First-principles data

At the LAK level, tetragonal KNa2SbO4 [No. 121] shows a volume of the unit cell (Z = 2) of 257.0 Å³.

According to PET-OMat-S (machine-learned potential), monoclinic intermetallic PtNi6 [No. 12] has a volume of the unit cell (14 atoms) of 162.3 Å³.

According to DFT (r2SCAN), Sc3Fe8Al [P3m1] has a volume of the unit cell of 170.0 Å³, a number of formula units Z of 1 and a volume per atom of 14.17 Å³.

At the PET-OMat-S (machine-learned potential) level, tetragonal Sb2O3 [No. 114] shows a volume of the unit cell (20 atoms) of 393.7 Å³ and a volume per atom of 19.68 Å³.

At the DFT (PBEsol) level, CsTaCl6 [F-43m] shows a volume of the unit cell (Z = 4) of 1082 Å³.

According to DFT (r2SCAN), orthorhombic lanthanum indium nitride (La2In3N5) [No. 36] has a volume of the unit cell of 679.2 Å³, a number of formula units Z of 4 and a volume per atom of 16.98 Å³.

According to DFT (PBEsol), orthorhombic BaTiO3 has a volume of the unit cell (10 atoms) of 128.5 Å³ and a volume per atom of 12.85 Å³.

At the DFT (r2SCAN) level, Ca3Ru2Ge7 [Cmmm] shows a volume of the unit cell of 479.0 Å³ and a number of formula units Z of 2.

According to DFT (r2SCAN), orthorhombic magnesium osmium hydride (Mg3OsH6) [No. 38] has a volume of the unit cell of 414.4 Å³ and a number of formula units Z of 4.

According to DFT (r2SCAN), hexagonal tantalum carbide (TaC) [No. 189] has a volume of the unit cell of 73.00 Å³ and a number of formula units Z of 3.

At the r2SCAN+D3(BJ) level, monoclinic ScSbO4 [No. 14] shows a volume of the unit cell (12 atoms) of 140.8 Å³.

At the DFT (LDA) level, cubic intermetallic MgFeIrSn [No. 216] shows a volume of the unit cell (16 atoms) of 229.3 Å³.